Computed values

When hexagonal BFe6Si2 in P-62m, No. 189 is calculated with PET-OMat-S (machine-learned potential), the volume of the unit cell is 96.26 Å³, the number of formula units Z is 1 and the volume per atom is 10.70 Å³.
When orthorhombic Ca2MgPb2Sr in Pmn2_1, No. 31 is calculated with DFT-PBE, the unit cell volume (Z = 2) is 414.8 Å³.
When Ta in Fd-3m is calculated with DFT-PBE, the unit-cell volume (24 atoms) is 452.6 Å³.
When trigonal AuCuHo2Pb2 in P3m1, No. 156 is calculated with DFT-r2SCAN, the unit cell volume (Z = 1) is 139.4 Å³ and the volume per atom is 23.23 Å³.
When trigonal Hf6N in P-31m, No. 162 is calculated with DFT-PBEsol, the cell volume V (7 atoms) is 133.7 Å³.
When PbMgF4 in Cmcm is calculated with PET-MAD-S 1.6 (machine-learned potential), the unit cell volume is 325.5 Å³ and the number of formula units Z is 4.
We ran r2SCAN+U+rVV10 on orthorhombic Cu2O5Ra2 in Pna2_1, No. 33 and found that its cell volume V (Z = 4) is 618.8 Å³.
We ran DFT-PBEsol on rhombohedral manganese sulfide (MnS) in R-3m, No. 166 and found that its unit cell volume (hexagonal axes) is 95.67 Å³, its number of atoms in the cell is 6 and its volume per atom is 15.95 Å³.
We ran DFT-r2SCAN on rhombohedral As4Rb3Sb3 in R3, No. 146 and found that its unit-cell volume (hexagonal axes) is 1489 Å³ and its number of formula units Z is 3.
We ran DFT-PBE on trigonal Ge2PbTe3 in P-3m1, No. 164 and found that its unit cell volume is 177.8 Å³, its number of atoms in the cell is 6 and its volume per atom is 29.63 Å³.
When tetragonal CuHfRhZn in I-4m2, No. 119 is calculated with DFT (LDA), the volume of the conventional unit cell is 113.4 Å³, the number of atoms in the cell is 8 and the volume per atom is 14.18 Å³.
We ran PBE+D3(BJ) on portlandite (CaH2O2) and found that its conventional cell volume is 53.03 Å³, its number of atoms in the cell is 5 and its volume per atom is 10.61 Å³.